Task: estimate the DD-RSH-CAM result for phosphorus substituting for nitrogen (P$_{N}$) in lithium cyanamide (Li$_{2}$CN$_{2}$) (#139).
Answer: transition level above valence band (+1/0) 1.78 eV and transition level below conduction band (+1/0) 5.12 eV

Q: What does PET-OMAD-S (machine-learned potential) give for CaPtAl$_{3}$ (#42)?
A: The shear modulus (Hill average) is 30.70 GPa, the Young's modulus (Hill average) is 81.41 GPa, the Poisson's ratio (Hill average) is 0.326, the longitudinal speed of sound in a polycrystal is 4.676 km/s, the transverse speed of sound in a polycrystal is 2.377 km/s and the elastic Debye temperature is 295.6 K.

Q: What does r2SCAN+rVV10 give for Rb$_{4}$MgAs$_{2}$ (#166)?
A: The formation energy is -0.52 eV/atom.

Q: What does r²SCAN give for LaCu4Ag8 (I4/mmm)?
A: The formation energy is -0.05 eV/atom.

Q: What does r²SCAN give for Ca$_{8}$MnGe (#129) (wavelength: 555, thickness: 10)?
A: The least plasma energy over polarisations is 0.37 eV, the ratio of the second-greatest to the greatest of the three principal plasma energies is 1, the reflectance at 555 nm is 51 %, the plasmonic quality −ε1/ε2 at 555 nm is 0.51, the lightness L* is 77 and the redness a* is -4.

Q: What does r²SCAN give for RbMgBO$_{3}$ (#198)?
A: The volume is 13.9 Å³/atom.

Q: What does HSE06 give for BiNiPuO$_{6}$ (#163)?
A: The sizes of the largest moments within atomic spheres (Ni) is 1.70 μB, the sizes of the largest moments within atomic spheres (Pu) is 1.40 μB and the sizes of the largest moments within atomic spheres (O) is 0.14 μB.

Task: estimate the r2SCAN+SOC result for VWP$_{4}$ (#8).
Answer: magnetic anisotropy constant 0.23 MJ/m³, magnetic anisotropy energy 0.12 meV per magnetic atom and spin magnetisation 0.08 T